| crystal | symmetry | theory | remark | result |
|---|---|---|---|---|
| K4Mg2SnSi | Amm2 | PET-OMat-S (machine-learned potential) | - | unit-cell volume (16 atoms) 596.3 Å³; volume per atom 37.27 Å³ |
| NaLiBa6N2 | P-6m2 | MACE-MPA-0 (machine-learned potential) | - | unit-cell volume 430.3 Å³; number of formula units Z 1; volume per atom 43.03 Å³ |
| GaAl2As3 | P3m1 | DFT (PBE) | - | unit-cell volume (Z = 1) 142.3 Å³ |
| NiS2 (nickel disulphide) | P-3m1 | vdW-DF3-opt1 | - | unit-cell volume 44.46 Å³; number of formula units Z 1; volume per atom 14.82 Å³ |
| Na2ScSbSe4 | P2/m | r2SCAN meta-GGA | - | unit-cell volume (8 atoms) 195.6 Å³ |
| Ba2OI2 | Ibam | DFT-LDA | - | unit-cell volume 661.0 Å³; number of atoms in the cell 20; volume per atom 33.05 Å³ |
| ordered Mo0.75W0.25Se3 | P4 | PBE+D3(BJ) | - | unit-cell volume 437.5 Å³; number of atoms in the cell 16 |
| TiNb2Cu12 | I4/m | DFT (PBEsol) | - | unit-cell volume (Z = 2) 374.7 Å³; volume per atom 12.49 Å³ |
| Fe2Pd3Ge3 | P6_3/mcm | r2SCAN meta-GGA | - | unit-cell volume (16 atoms) 225.0 Å³ |
| CoAg2Cu3 | P-3m1 | MACE-MPA-0 (machine-learned potential) | - | unit-cell volume (6 atoms) 84.22 Å³; volume per atom 14.04 Å³ |
| ZrReSn2S8 | C2/m | DFT (PBEsol) | - | unit-cell volume 538.5 Å³; number of atoms in the cell 24 |
| TmRh6Si4 | P-6m2 | r2SCAN meta-GGA | - | unit-cell volume (11 atoms) 156.9 Å³; volume per atom 14.26 Å³ |
| CsLiMoO4 | F-43m | PET-MAD-S 1.6 (machine-learned potential) | - | unit-cell volume 590.8 Å³; number of atoms in the cell 28 |
| PtCoZnGa | F-43m | MACE-MPA-0 (machine-learned potential) | not the ground state | unit-cell volume (Z = 4) 215.6 Å³ |
| FrNa2P | Pmmn | HSE06 hybrid DFT | - | unit-cell volume 261.9 Å³; number of formula units Z 2 |
| TaCoGe | P4_2/mmc | MACE-MPA-0 (machine-learned potential) | - | unit-cell volume (6 atoms) 95.34 Å³ |
| ZrTe | P-6m2 | LAK | - | unit-cell volume 50.31 Å³; number of atoms in the cell 2 |
| ordered Mg0.5Zn0.5Se | P-4m2 | PET-OMat-S (machine-learned potential) | - | unit-cell volume (4 atoms) 101.1 Å³; volume per atom 25.28 Å³ |
| InGaSSe | R3m | PBE+D3(BJ) | - | unit-cell volume (hexagonal axes) 302.5 Å³; number of formula units Z 3 |
| FeNi2ZnN | P4/mmm | r2SCAN meta-GGA | - | unit-cell volume 53.27 Å³; number of atoms in the cell 5; volume per atom 10.65 Å³ |
| Ag18NiN6Se5O18 | P3 | r2SCAN meta-GGA | - | unit-cell volume (48 atoms) 699.4 Å³ |
| La2SbTe | C2/m | N12 | - | unit-cell volume 265.1 Å³; number of atoms in the cell 8; volume per atom 33.13 Å³ |
| Hf2Co2Ir2InAl | P-4m2 | r2SCAN meta-GGA | - | unit-cell volume 124.4 Å³; number of formula units Z 1 |
| Pb2AlNbO6 | P4/mmm | r2SCAN meta-GGA | - | unit-cell volume 122.3 Å³; number of formula units Z 1; volume per atom 12.23 Å³ |
| ScNbC2 | R-3m | AM05 | - | unit-cell volume (hexagonal axes, 12 atoms) 137.4 Å³; volume per atom 11.45 Å³ |
| Lu6UO12 | R-3 | r2SCAN meta-GGA | - | unit-cell volume (hexagonal axes) 760.4 Å³; number of formula units Z 3; volume per atom 13.34 Å³ |
| PdPtGe2 | Pmn21 | HSE12s | - | unit-cell volume (Z = 2) 128.6 Å³; volume per atom 16.07 Å³ |
| MgHfCo2 | Fm-3m | PET-OMat-S (machine-learned potential) | - | unit-cell volume 229.9 Å³; number of atoms in the cell 16 |
| Cs4AuH3 | Im-3m | r2SCAN+rVV10 | - | unit-cell volume 494.4 Å³; number of atoms in the cell 16 |
| RbIr2As2 | I4/mmm | r2SCAN meta-GGA | - | unit-cell volume 227.5 Å³; number of atoms in the cell 10 |
| BAlN2 | P3m1 | SevenNet-0 (machine-learned potential) | - | unit-cell volume (8 atoms) 66.26 Å³; volume per atom 8.283 Å³ |
| PdSn3 | Cmce | r2SCAN meta-GGA | - | unit-cell volume 736.8 Å³; number of atoms in the cell 32 |